| Formula | Symmetry | Case | Functional | Remark | Result |
|---|---|---|---|---|---|
| Mg₄Pd₃Rh | R-3m | - | r²SCAN | - | modulus of elasticity in shear 52.6 GPa; modulus of elasticity 136 GPa; Poisson coefficient 0.29; ρ 7.03 g/cm3; bulk modulus 111 GPa; universal elastic anisotropy index 0.54 |
| amorphous Ge₂₈As₃₇Se₃₅ | - | - | r2SCAN+rVV10 | a learned potential made the glass | mass density 4.685 g/cm3; modulus of elasticity 27.941 GPa; CN_avg 2.933; mean bond length 2.450 Å; energy of formation from the elements -0.042 eV/atom |
| AgAlSe₄Zn₂ | I-4 | face: (1 1 0) | r2SCAN+rVV10 | - | surface energy γ of the (110) face with its energetically favored termination 0.59 J/m^2; work function Φ of the (110) surface (lowest-energy termination) 5.93 eV |
| MgNZr₂ | R3m | - | PBEsol | - | density of states N(E) averaged over approximately EF ± 0.2 eV 0.695 states/eV per atom; average Fermi velocity 3.243 10⁵ m/s; G_VRH 51.77 GPa; Young's modulus (Voigt–Reuss–Hill average) 132.3 GPa; elastic tensor component C11 189.4 GPa; elastic tensor component C12 52.09 GPa |